compound & space group & case & functional & remark & result \\
\hline
MnTaS$_{4}$ & P2/m, no. 10 & - & r2SCAN+rVV10 & - & layer net moment 3.87 μB per formula unit; layer thickness between outermost nuclei 2.85 Å; layer strain when freed 0.0 %; layer spacing in the crystal 5.87 Å; shortest contact between layers 3.58 Å \\
Y2Co2Al & C2/c & - & r²SCAN & - & shear modulus 33.2 GPa; Young's modulus 87.8 GPa; Poisson ratio 0.32; density 5.71 g/cm³; hydrostatic bulk modulus 81.9 GPa; universal anisotropy index 0.22 \\
GdCr$_{4}$Al$_{8}$ & I4/mmm, no. 139 & - & r²SCAN & - & quadrupole coupling size (Cr) 11.4 MHz; highest NQR line (Cr) 5.78 MHz \\
C$_{20}$H$_{44}$Li$_{2}$N$_{4}$ & P$\bar{1}$, no. 2 & point defect v$_{\mathrm{H}}$, chemical potentials from equilibrium with the compound's decomposition products, position 2i, (x, y, z) = (0.46, 0.12, 0.08) & r2SCAN+rVV10 with HSE06 band edges & further charges may be stable & formation energy with Fermi level at valence band top (charge 0) 1.54 eV; formation energy with Fermi level at valence band top (charge -1) 4.06 eV \\
Mg2Cu3Si & P63/mmc & (0001) surface, ending in half a plane of Mg over Si and, on the other side, ending in half a plane of Mg over 3 Cu & r²SCAN & - & mean surface energy 1.51 J/m²; mean tensile surface stress averaged over directions 1.1 N/m \\
ordered InP$_{0.5}$As$_{0.5}$ & P$\bar{3}$m1, no. 164 & - & HSE06 & - & computed band gap 0.00 eV \\
tetragonal NbTe$_{4}$(100) on tetragonal SnO$_{2}$(110) & - & - & r2SCAN+rVV10 & this method failed a lab check: work of separation & work of separation 0.65 J/m² \\
ordered Ba$_{1.5}$Sr$_{0.5}$ZnWO$_{6}$ & R3m, no. 160 & - & r²SCAN & signs depend on the cell's orientation & second-harmonic coefficient (d33) -0.25 pm/V; second-harmonic coefficient (d22) 0.18 pm/V; second-harmonic coefficient (d31) 0.07 pm/V \\
LaSbS$_{2}$Br$_{2}$ & P2$_{1}$/c, no. 14 & point defect v$_{\mathrm{Br}}$, 4e Wyckoff site, (x, y, z) = (0.42, 0.12, 0.37) & r2SCAN+rVV10 with HSE06 band edges & further charges may be stable & zero phonon line (hole capture at charge 0) 2.21 eV; relaxation energy (hole capture at charge 0) 0.93 eV; mean phonon energy (hole capture at charge 0) 17 meV; lower bound on the Huang Rhys factor (hole capture at charge 0) 53.6; classical barrier to nonradiative capture (hole capture at charge 0) 0.45 eV; emission peak if radiative (hole capture at charge 0) 1.29 eV \\
LiBiO$_{2}$ & Ibam, no. 72 & - & r2SCAN+rVV10 & has imaginary modes; without LO-TO splitting & highest zone-center phonon frequency 676 cm-1 \\
C$_{6}$H$_{4}$CsNO$_{3}$ & P2$_{1}$/c, no. 14 & point defect S$_{\mathrm{O}}$, 4e site (0.3, 0.07, 0.97), in equilibrium with the decomposition products of the host & r2SCAN+rVV10 with HSE06 band edges & - & formation energy with Fermi level in mid gap 0.83 eV \\
Ba$_{8}$PtSi$_{2}$O$_{14}$ & C2/m, no. 12 & mobile electrons & HSE06+SOC & - & Seebeck coefficient at 900 K (doping 1e+18 per cm³) -734 μV/K; Seebeck coefficient at 900 K (doping 1e+19 per cm³) -535 μV/K; Seebeck coefficient at 900 K (doping 1e+20 per cm³) -335 μV/K; Seebeck coefficient at 900 K (doping 1e+21 per cm³) -121 μV/K \\
GeO$_{2}$ & Pnma, no. 62 & (100) face, t$_{film}$ = 4.8 Å & r²SCAN & - & surface energy 1.00 J/m2 \\
stannite CuZn$_{2}$InSe$_{4}$ & - & point defect F$_{\mathrm{Se}}$, defect formation energy minimized over growth conditions & r2SCAN with HSE06 band edges & - & formation energy with Fermi level at valence band top (charge +1) 0.63 eV; formation energy with Fermi level at valence band top (charge 0) 1.88 eV; formation energy with Fermi level at valence band top (charge -1) 2.89 eV \\
Ga$_{6}$NP$_{4}$As & P3m1, no. 156 & - & r²SCAN & - & density 4.563 g/cm³; mean distance to the nearest neighbour 2.267 Å; lattice constant a 3.777 Å; lattice constant c 18.60 Å; mean distance from the Ga site to its first shell of neighbours 2.316 Å \\
Sr$_{2}$Zn$_{3}$SnGe$_{4}$ & P$\bar{4}$m2, no. 115 & - & r²SCAN & - & volume 22.0 Å³/atom \\
HfMn$_{4}$Ge$_{6}$ & Fmm2, no. 42 & - & r²SCAN & - & states at the Fermi level per eV per atom of its element (Hf 5d) 0.65; states at the Fermi level per eV per atom of its element (Mn 3d) 0.90; states at the Fermi level per eV per atom of its element (Ge 4s) 0.029; states at the Fermi level per eV per atom of its element (Ge 4p) 0.26 \\
RbNbSi$_{3}$O$_{9}$ & P$\bar{6}$c2, no. 188 & - & HSE06 & - & computed band gap 5.14 eV \\
Na$_{5}$SiAs$_{3}$ & P2$_{1}$/c, no. 14 & - & Boltzmann equation in r2SCAN & - & share of the lattice thermal conductivity that is tunnelling between modes at 300 K by the Boltzmann equation in r2SCAN 43.97 %; ratio of the best direction's lattice thermal conductivity to the worst's at 300 K by the Boltzmann equation in r2SCAN 1.28; lattice thermal conductivity in its worst direction at 300 K by the Boltzmann equation in r2SCAN 0.61 W/(m K); mean width of the phonons, as a share of their frequency, at 300 K by the Boltzmann equation in r2SCAN 3.85 %; mean lattice thermal conductivity at 300 K by the Boltzmann equation in r2SCAN 0.68 W/(m K) \\
PtAg2 & - & (10-11) film, about 11 Å thick ({511} on the underlying cubic axes), with Au for the outermost Ag & PBEsol & - & mean distance to the nearest neighbour 2.737 Å; height between the outermost atoms 10.71 Å; distance from a replaced site to the nearest atom of the rest of the film 2.774 Å \\
CaAgZnGa$_{2}$ & I$\bar{4}$m2, no. 119 & - & r²SCAN & - & states at the Fermi level per eV per atom of its element (Ca 3d) 0.41; states at the Fermi level per eV per atom of its element (Ag 4d) 0.083; states at the Fermi level per eV per atom of its element (Zn 3d) 0.015; states at the Fermi level per eV per atom of its element (Ga 4s) 0.049; states at the Fermi level per eV per atom of its element (Ga 4p) 0.57 \\
beta-Si$_{3}$N$_{4}$ & - & O$_{\mathrm{N}}$–Si$_{\mathrm{N}}$ center & r²SCAN & some electrons of O_N–Si_N(-4) may be the host's own; O_N–Si_N(-4) may not be converged; the host may rearrange around O_N(-3); some electrons of O_N(-3) may be the host's own & binding energy (positive if they attract) (O_N(-3) + Si_N(-1) → O_N–Si_N(-4)) 0.09 eV \\
Dy1 Pt2 Si2 & P4/nmm & - & r²SCAN & - & absorption of a small sphere in water (400 to 700 nm) 20 μm²/μm³; absorption of a small sphere in water (700 to 1350 nm) 7.8 μm²/μm³ \\
TiRuPt & Amm2, no. 38 & - & r²SCAN & - & colour CIELAB (L*) 83; colour CIELAB (a*) 0.00; colour CIELAB (b*) 0.00; colour CIELAB (C*) 0.00 \\